formula	symmetry	method	remark	theoretical onset above band gap [eV]	onset of direct absorption at 10 per μm [eV]	direct absorption at 589 nm [per μm]	efficiency of an ideal solar cell 0.5 μm thick by direct absorption [%]
Na4RhPu3S8	R-3m	r2SCAN shifted to the HSE06 gap	-	0.23	1.75	27	26.1
Cu3O2(AsO4)	Cmc21	r2SCAN shifted to the HSE06 gap	-	0.21	2.80	0.00	7.5
Sr4BiSbO	Cmcm	r2SCAN+rVV10 shifted to the HSE06 gap	-	0.19	2.29	6.5	25.3
KAg2SbSe4	I-42m	r2SCAN+rVV10 shifted to the HSE06 gap	-	1.25	2.04	19	6.1
Mn2ScInO6	R3	r2SCAN+U shifted to the HSE06 gap	-	0.19	1.82	52	24.6
MgSnSb2	I-42d	r2SCAN+rVV10 shifted to the HSE06 gap	-	0.11	1.75	41	28.5
Y6CoCl10	P-1	r2SCAN+rVV10 shifted to the HSE06 gap	-	0.08	1.72	18	22.4
Cu3TiO4	P2/m	r2SCAN+U shifted to the HSE06 gap	-	0.05	2.36	0.00	18.9
Zn3In2Te6	R3	r2SCAN+rVV10 shifted to the HSE06 gap	-	0.05	2.60	2.9	28.1
TlHoS2	R-3m	r2SCAN+rVV10 shifted to the HSE06 gap	4f levels left out	1.27	3.68	0.00	1.4
Li3Mg5GeSb3	R3m	r2SCAN shifted to the HSE06 gap	-	0.57	2.31	5.1	16.9
K2Tl3NpS6	C2/m	r2SCAN+rVV10 shifted to the HSE06 gap	-	0.47	2.26	0.47	17.4